PBEsol gives HfBi (P4/nmm) a density of 13.02 g/cm³ and a states at Fermi level of 0.56 per eV per atom. r2SCAN+rVV10 gives cubic Mg₂Ge a density of 3.14 g/cm³, an energy above competing phases of -94 meV/atom and a cohesive energy of 2.91 eV/atom. When it is measured, the density is 3.08 g/cm³ (antifluorite). r2SCAN predicts that Cu₂TlGa₅ (P4/nmm) has a density of 7.68 g/cm³, an energy above competing phases of 43 meV/atom, a cohesive energy of 3.04 eV/atom and a states at Fermi level of 0.33 per eV per atom. r2SCAN predicts that TaPdAu (Ama2) has a density of 16.44 g/cm³, an energy above competing phases of 20 meV/atom, a cohesive energy of 5.46 eV/atom and a states at Fermi level of 0.31 per eV per atom. r2SCAN gives Mo₄Ni₃Al₅B₄ (Pmm2) a density of 6.64 g/cm³, an energy above competing phases of 57 meV/atom, a cohesive energy of 5.47 eV/atom and a states at Fermi level of 0.32 per eV per atom. r2SCAN gives ZrPt₃ (I4/mmm) a density of 17.14 g/cm³, a cohesive energy of 6.73 eV/atom and a states at Fermi level of 0.388 per eV per atom. r2SCAN gives Cs₄Mn₃V₄O₁₅ (C2/m) a density of 3.88 g/cm³, an energy above competing phases of 38 meV/atom and a cohesive energy of 5.25 eV/atom. PBEsol gives SrAs2O6 (P-31m) a density of 4.894 g/cm³, a mean distance to the nearest neighbour of 1.927 Å, a lattice constant a of 4.902 Å, a lattice constant c of 5.437 Å and a mean distance from the Sr site to its 6 nearest neighbours of 2.510 Å. In the lab, SrAs2O6 (P-31m) shows a = 4.85, c = 5.41 Å (PbSb2O6 type). PBEsol gives PbNbS3 (Pc) a density of 5.97 g/cm³ and a states at Fermi level of 0.62 per eV per atom. r2SCAN+rVV10 gives Zn(ClO₄)₂ (P2₁/c) a density of 3.14 g/cm³, an energy above competing phases of 162 meV/atom and a cohesive energy of 2.74 eV/atom. r2SCAN gives Li₃Cu₂As₂ (R3̄m) a density of 4.58 g/cm³, a cohesive energy of 3.10 eV/atom and a states at Fermi level of 0.41 per eV per atom. r2SCAN+U gives Sr₂NdFeO₅ (Ima2) a density of 5.76 g/cm³ and an energy above competing phases of 36 meV/atom.